Simulation summary

Calculations on Ba3Ge4 (C2/m) with DFT (r2SCAN) yield a unit cell volume (14 atoms) of 431.1 Å³.
With PET-OMat-S (machine-learned potential), we obtain for B1 MgSe a unit cell volume of 167.0 Å³ and a number of formula units Z of 4.